Computed values

crystal; symmetry; system; functional; Poynting-vector walk-off ρ (optimal PM direction, λ = 532 nm) [deg]; birefringence value (Δn) at λ = 532 nm; shortest wavelength generated by phase-matched frequency doubling [nm]
BePO2N; Cc; wavelength: 532; crystal optics for second-harmonic generation (r2SCAN's bands, shifted to HSE06's gap); 2.2; 0.090; 204